DFT results

U3Sb4 (I-43d) | r2SCAN+rVV10 | energy above the convex hull 29 meV atom⁻¹ | atomization energy per atom 4.76 eV per atom | density of states at the Fermi energy 0.65 per eV per atom | Sommerfeld constant without mass enhancement 10.78 mJ/(mol K²) | density 10.22 g/cm^3 | ΔHf (incl. SOC) -0.601 eV per atom [measured: formation enthalpy -451.9 kJ/mol (298.15 K, direct reaction calorimetry)]